[DFT-HSE06] monoclinic CaBiSe3 [No. 12]: density = 5.121 g/cm³, mean distance to the nearest neighbour = 2.710 Å, lattice constant a = 14.99 Å, lattice constant b = 5.584 Å, lattice constant c = 8.271 Å, β of the conventional cell = 114.5 °
[r²SCAN+U+rVV10] monoclinic Cu7O8 [No. 12]: density = 6.02 g/cm³, energy above competing phases = 71 meV/atom, states at Fermi level = 0.13 per eV per atom
[DFT-r2SCAN] Be3SiP2Se2 [P-4m2]: density = 3.37 g/cm³, energy above competing phases = 8 meV/atom, cohesive energy = 4.17 eV/atom
[DFT-r2SCAN] Al9P [Cmcm]: density = 2.60 g/cm³, energy above competing phases = 66 meV/atom, cohesive energy = 3.65 eV/atom, states at Fermi level = 0.29 per eV per atom